Computed values

At the r2SCAN+rVV10 level, Bi2Sn3Se6 in R-3m shows a unit cell volume (hexagonal axes) of 922.0 Å³ and a number of atoms in the cell of 33.
According to GGA-PBE, CdNiSe2 in R3m has a conventional cell volume (hexagonal axes) of 288.6 Å³, a number of formula units Z of 3 and a volume per atom of 24.05 Å³.
At the r²SCAN level, Fe2HfGe in Fm-3m shows a conventional cell volume (Z = 4) of 209.4 Å³.
At the PBE+D3(BJ) level, ordered Hf0.6Zr0.4S2 in P-3m1 shows a volume of the unit cell of 324.8 Å³ and a number of atoms in the cell of 15.
According to r²SCAN, ilmenite-type ZnGeO3 has a unit cell volume (hexagonal axes) of 297.3 Å³ and a number of formula units Z of 6.
At the r²SCAN level, LuMoN3 in Cmcm shows a cell volume of 259.2 Å³ and a number of formula units Z of 4.
At the r²SCAN level, PrIr4Hg2B2 in P6/mmm shows a unit cell volume of 449.3 Å³ and a number of atoms in the cell of 27.
At the r²SCAN level, ThTi2O6 in C2/c shows a volume of the unit cell of 438.1 Å³ and a number of formula units Z of 4.
According to r²SCAN, Ba2PbZrO6 in R-3 has a cell volume (hexagonal axes) of 457.5 Å³ and a number of atoms in the cell of 30.
At the GGA-PBE level, In2NAs in R3m shows a unit cell volume (hexagonal axes, 12 atoms) of 267.4 Å³.
At the GGA-PBEsol level, FePt2Ni9 in P4/mmm shows a unit-cell volume (12 atoms) of 135.8 Å³ and a volume per atom of 11.31 Å³.
According to PET-OMat-S (machine-learned potential), BaPdCuSi in R3m has a unit cell volume (hexagonal axes) of 272.8 Å³ and a number of formula units Z of 3.
At the r²SCAN level, Y2Ge2O7 in P21/m shows a conventional cell volume of 301.5 Å³ and a number of formula units Z of 2.
At the r²SCAN level, CoNi5Al2 in I4/mmm shows a conventional cell volume of 177.0 Å³, a number of formula units Z of 2 and a volume per atom of 11.06 Å³.
At the r2SCAN+rVV10 level, LiI in P-3m1 shows a unit-cell volume (4 atoms) of 128.1 Å³ and a volume per atom of 32.03 Å³.
At the SevenNet-0 (machine-learned potential) level, Cd2SnSiN4 in Pc shows a unit cell volume of 226.6 Å³ and a number of atoms in the cell of 16.
According to MACE-MPA-0 (machine-learned potential), SrZrSO6 in P312 has a volume of the conventional unit cell of 121.6 Å³ and a number of atoms in the cell of 9.
According to GGA-PBEsol, V2Mo2C3 in C2/m has a unit cell volume of 145.3 Å³ and a number of atoms in the cell of 14.
According to r²SCAN, YPd4In3 in Im-3m has a volume of the conventional unit cell (Z = 2) of 294.9 Å³.
At the PET-MAD-S 1.6 (machine-learned potential) level, Mg2SiGeN4 in Pc shows a cell volume of 178.9 Å³, a number of formula units Z of 2 and a volume per atom of 11.18 Å³.
At the PET-OMat-S (machine-learned potential) level, InAl7N8 in Pm shows a unit cell volume of 179.5 Å³ and a number of formula units Z of 1.
At the MS2 level, rock-salt GeSe shows a unit cell volume of 173.9 Å³ and a number of formula units Z of 4.
At the r²SCAN level, YFe6Ge6 in P6/mmm shows a cell volume V (13 atoms) of 185.8 Å³.
According to r²SCAN, PtRe2O6 in P-31m has a unit cell volume of 94.77 Å³ and a number of formula units Z of 1.
According to MACE-MPA-0 (machine-learned potential), TiTaAl2 in Cmmm has a volume of the unit cell (Z = 2) of 130.6 Å³.
According to GGA-PBEsol, Cs2RbBiF6 in Fm-3m has a unit cell volume of 936.1 Å³ and a number of atoms in the cell of 40.
At the PET-MAD-S 1.6 (machine-learned potential) level, Ga3NPAs in P3m1 shows a unit-cell volume (6 atoms) of 107.7 Å³.
According to rev-vdW-DF2, AgAlSeTe in Cc has a unit-cell volume of 447.8 Å³ and a number of formula units Z of 4.
At the r2SCAN+rVV10 level, In2AlP3 in P3m1 shows a unit cell volume (Z = 2) of 284.6 Å³.
At the HSEsol level, CsZn4P3 in P4/mmm shows a cell volume (Z = 1) of 167.4 Å³.
At the r²SCAN level, Hg4S2SeTe in P3m1 shows a cell volume V of 469.0 Å³ and a number of formula units Z of 2.
According to GGA-PBE, Zr5SiN8 in I-4 has a cell volume of 380.8 Å³ and a number of formula units Z of 2.